FeTiN2 (P4/mmm) | r2SCAN | maximum magnetic moment on an individual atom: 3.39 μ_B | μ0M: 0.00 T | magnitude of the spin polarization at the Fermi level: 0.00 % | E(lowest non-FM order) − E(FM): -80 meV per magnetic atom
RbBiGeS4 (P21/c) | PBEsol | computed VBM–CBM gap: 1.73 eV; vs experiment: RbBiGeS4 (monoclinic): band gap = 2.23 eV